Computed values

Q: What does r2SCAN+rVV10 give for SmSI-type HfNCl?
A: The mean Hf Bader volume is 10.9 Å³, the mean N Bader volume is 12.8 Å³ and the mean Cl Bader volume is 27.0 Å³.

Q: What does r²SCAN give for Si_Sn in stannite Cu2CdSnS4 (1/4 substitution)?
A: The unit cell dimension a is 5.553 angstrom, the cell length c is 10.72 angstrom, the average distance from the impurity site to the 4 nearest atoms is 2.162 angstrom and the relative change in mean atomic volume is -2.605 %.

Task: estimate the r2SCAN + spin-orbit coupling result for triclinic Cu3SeI (P1, no. 1).
Answer: SOC-induced valence-band spin splitting 10 meV, spin-splitting coefficient αVB 0.46 eV Å, conduction band spin-splitting energy 12 meV and spin-splitting coefficient α for conduction electrons 0.53 eV Å

Q: What does r2SCAN+rVV10 give for a tetragonal AgInSe2(101)/tetragonal ZnSnAs2(101) stack, lattice match 2?
A: The W_sep is 0.70 J/m^2 and the d_min across the interface is 2.46 angstrom.

Task: estimate the r²SCAN result for Pt5GaP (P4/mmm).
Answer: plasma frequency 2.89 eV, rms band velocity at the Fermi level 5.92 ×10⁵ m/s, resistivity–mean free path product (ρλ) 38.4 ×10⁻¹⁶ Ω m², ħω_p,min 2.75 eV, max. plasma freq. 3.16 eV and resistivity–mean free path product along the best axis 32.1 ×10⁻¹⁶ Ω m²

Q: What does r²SCAN give for YScV2O8 (I-4m2)?
A: The rms thermal displacement of O atoms parallel to c at 298 K is 0.101 angstrom and the rms thermal displacement of O atoms normal to the c axis at 298 K is 0.102 angstrom.

Task: estimate the r2SCAN+rVV10 result for rhombohedral TlHoSe2 (R-3m, no. 166) (at a temperature of 600 K).
Answer: phonon frequency below which 50% of the heat is carried 36 cm⁻¹ and phonon frequency below which 90% of the heat is carried 143 cm⁻¹

Task: estimate the r²SCAN result for orthorhombic LaYSc2 (Amm2, no. 38).
Answer: density of states at the Fermi energy 1.01 per eV per atom

Task: estimate the LDA result for the (100) face of orthorhombic VPd5 (Cmmm, no. 65) (slab thickness = 7.7 Å) (remark: doubtful: it includes the strain energy of another functional's geometry).
Answer: surface energy per unit area 2.40 J/m^2

Task: estimate the r2SCAN with HSE06 band edges result for P on S's site in Ca(SCN)2 (C2/c).
Answer: no. of unpaired electrons for defect charge +2 1, no. of unpaired electrons for defect charge +1 0.00, no. of unpaired electrons for defect charge 0 1 and no. of unpaired electrons for defect charge -1 0.00

Q: What does a fit to the RPA's screening (on r2SCAN's bands) give for monoclinic SiTeS (Cc, no. 9)?
A: The screening wave vector is 1.18 Å⁻¹.

Task: estimate the r2SCAN+rVV10 result for a hexagonal NbN(10-10)/cubic TaN(100) stack.
Answer: W_sep 2.65 J/m^2, minimum atom–atom distance between film and substrate 1.91 angstrom and contact potential Vc 2.48 eV